DFT results

| Formula | Symmetry | Theory | Result |
|---|---|---|---|
| Rb2Zr5Se6S2 | P-3m1 | r2SCAN meta-GGA | unit cell volume (Z = 1) 363.3 Å³ |
| Rh2ZnIn | P4/mmm | DFT-LDA | unit cell volume (4 atoms) 57.23 Å³ |